First-principles data

| compound | symmetry | case | theory | remark | result |
|---|---|---|---|---|---|
| W2Nb3C5 | P-6m2 | - | r²SCAN+rVV10 | - | DOS within ~0.2 eV of EF 0.517 states/eV per atom |
| La6SbAs2S3 | No. 12 | - | r²SCAN+rVV10 | - | zz component of the Sb electric-field-gradient tensor in its principal axis system 1.47 ×10²¹ V/m²; electric field gradient asymmetry η at the antimony nucleus 0.70; size of the Sb NMR quadrupolar coupling CQ 19.3 MHz; max. NQR freq. (Sb) 5.36 MHz; zz component of the As electric-field-gradient tensor in its principal axis system 1.32 ×10²¹ V/m²; electric field gradient asymmetry η at the arsenic nucleus 0.15 |
| Ca2MgWO6 | P21/c | - | r²SCAN | - | energy offset between the first and second valence bands 0.00 eV |
| Pm-3m NbRh3(111) on P42/mnm MgF2(101) | - | - | r²SCAN+rVV10 | - | minimum interfacial distance 2.16 Å; interfacial dipole 0.61 eV |
| GaN | - | Li–F complex (Li_Ga–F_i) | r²SCAN | Li_Ga–F_i(0) can rearrange into a lower defect; Li_Ga–F_i can rearrange into a lower defect; F_i can rearrange into a lower defect | binding energy Eb for Li_Ga′ + F_i^{•} ⇌ (Li_Ga–F_i)^{×} (> 0 is attractive) 2.29 eV |
| Ca3Al2P4 | No. 15 | electrons | r²SCAN with spin–orbit coupling | - | Seebeck coefficient S at T = 300 K and doping concentration 1e+18 cm⁻³ -489 uV/K; Seebeck coefficient S at T = 300 K and doping concentration 1e+19 cm⁻³ -293 uV/K; Seebeck coefficient S at T = 300 K and doping concentration 1e+20 cm⁻³ -116 uV/K; Seebeck coefficient S at T = 300 K and doping concentration 1e+21 cm⁻³ -70 uV/K |
| Rb2UO2I4 | C2/m | - | r²SCAN+rVV10 | - | energy above the hull (EAH) 67 meV atom⁻¹; E_coh 4.08 eV per atom; crystal density 4.75 g/cm^3; ΔEf with SOC -1.956 eV per atom |
| V2Ru4ZnSi | No. 129 | +4.5% biaxial strain in the (100) plane | AM05 | - | DOS within ~0.4 eV of EF 0.439 states/eV per atom |
| OsSe2Cl12 | No. 43 | - | r²SCAN+rVV10 | - | hole effective mass along the b axis 4.4 m_0; hole effective mass along the a axis 6.2 m_0 |
| La3AlVS7 | No. 173 | - | r²SCAN | - | bulk modulus K 59 GPa |
| Ga4AlN2As3 | No. 160 | +2% biaxial strain in the (0001) plane | PET-MAD-S 1.6 (machine-learned potential) | - | E_strain 7.984 meV atom⁻¹; average in-plane stress (σxx + σyy)/2 (tensile > 0) 3.536 GPa |
| cubic Rb2SnCl6(111)/cubic PbS(111) interface | - | - | r²SCAN+rVV10 with HSE06 band edges | - | VBO (Rb2SnCl6 − PbS) -3.64 eV |
| MgLaSb2 | P4/nmm | neutral Mg vacancy, 32-atom cell | PBEsol | - | DOS within ~0.4 eV of EF 0.404 states/eV per atom |
| Ca2Pt4P3 | No. 119 | - | r²SCAN | - | optical absorption per unit volume of a small spherical particle in water between 400 and 700 nm 18 μm²/μm³; optical absorption per unit volume of a small spherical particle in water between 700 and 1350 nm 5.8 μm²/μm³ |
| BaZnGaSn2 | No. 119 | - | LDA | - | DOS within ~0.2 eV of EF 0.240 states/eV per atom |
| Mg3In2Sn | No. 123 | - | r²SCAN | - | Mg–In nearest-neighbor distance 3.15 Å; Mg–Sn nearest-neighbor distance 3.19 Å |
| HgBe4SSe4 | R3m | - | r²SCAN | - | theoretical bandgap 0.99 eV |
| Pb7Bi4Se13 | C2/m | (11-1) surface | r²SCAN+rVV10 | - | specific surface energy 0.47 J/m2 |
| Ca2PtAlO6 | No. 14 | - | r²SCAN | - | interband imaginary permittivity ε″ at 3 eV 1.9; interband imaginary permittivity ε″ at 5 eV 5.5 |
| wurtzite-kesterite Cu2ZnSiS4 | - | +1% uniaxial strain along [100] | r²SCAN | - | ε(0) 8.8 |
| CaMg | Pm-3m | - | r²SCAN | - | real part ε1 of the complex permittivity for 633 nm light -6.3; absorptive part ε2 of the complex permittivity for 633 nm light 9.0 |
| Mg2Pd3Ag3 | No. 47 | - | r²SCAN | - | bulk modulus K 116 GPa |
| ordered Zr0.5Ti0.5Si2 | No. 38 | - | r²SCAN | - | volume per atom 15.5 Å³/atom |
| LaSc3Se6 | P21/m | - | r²SCAN | - | Sc–Se nearest-neighbor distance 2.63 Å; La–Se nearest-neighbor distance 3.03 Å |